Task: estimate the PBE0 result for In on Sn's site next to Zn on Sn's site in rutile SnO2 (space group P42/mnm) (remark: the host may rearrange around In_Sn–Zn_Sn(0); the host may rearrange around In_Sn–Zn_Sn(-1)).
Answer: (0/-1) defect level above the top of the valence band 1.74 eV

Task: estimate the r2SCAN result for triclinic Hf$_8$O$_{15}$F$_2$ (space group P$\bar{1}$).
Answer: crystallographic density D$_x$ 9.87 g cm⁻³, ΔE vs. competing phases 14 meV per atom and cohesive energy per atom 7.63 eV atom⁻¹

Q: What does LDA give for a Cl dopant on a Se site (site 2 of 3) in hexagonal La$_3$MnGaSe$_7$ (space group P6$_3$) (1 out of 28) (remark: not the ground state)?
A: The total spin magnetic moment of the cell is 19 Bohr magnetons and the maximum local spin moment is 4.500 Bohr magnetons.

Q: What does r²SCAN+rVV10 with HSE06 band edges give for the S vacancy in orthorhombic Rb$_2$Hg$_3$S$_4$ (space group Ibam)?
A: The (+2/0) defect level above the top of the valence band is 0.96 eV and the (+2/0) defect level below the bottom of the conduction band is 1.76 eV.

Task: estimate the PBEsol result for rhombohedral Mg$_3$ZnS$_2$Se$_2$ (space group R3m) (remark: without LO-TO splitting).
Answer: highest optical phonon frequency at Γ 381 cm^-1

Task: estimate the r²SCAN+rVV10 result for triclinic C$_6$H$_4$CuN$_5$ (space group P$\bar{1}$).
Answer: NN C–H separation 1.08 Å, NN C–N separation 1.33 Å, nearest-neighbour spacing d(N–N) 1.33 Å, nearest-neighbour spacing d(C–C) 1.38 Å and NN Cu–N separation 1.98 Å

Q: What does PET-MAD-S 1.6 (machine-learned potential) give for Ag2CdGeS2Se2 (space group C2)?
A: The average volume per atom is 24.6 Å³ per atom.

Q: What does r2SCAN give for orthorhombic thorium ditelluride (ThTe$_2$) (space group Pnma)?
A: The crystallographic density D$_x$ is 7.34 g cm⁻³, the ΔE vs. competing phases is -70 meV per atom and the cohesive energy per atom is 4.94 eV atom⁻¹.